Within r2SCAN meta-GGA, Zr$_{4}$SbN$_{3}$ (P6$_{3}$/mmc) is found to have a magnetization M of 0.00 μB per atom. VNiC (P-3) was studied in r2SCAN meta-GGA, where its E$_{form}$ equals -0.29 eV per atom. NiPdIn$_{2}$ (P4/mmm) was studied in r2SCAN meta-GGA, where its G equals 40.5 GPa, its E-modulus equals 110 GPa, its Poisson coefficient equals 0.36, its mass density equals 10.1 g/cm^3, its bulk modulus equals 136 GPa and its Ranganathan–Ostoja-Starzewski anisotropy index equals 1.7. Within r2SCAN meta-GGA, RhPt$_{2}$Ag (P4/mmm) is found to have a local magnetic moment on Rh of 1.13 μ_B and a local magnetic moment on Pt of 0.34 μ_B.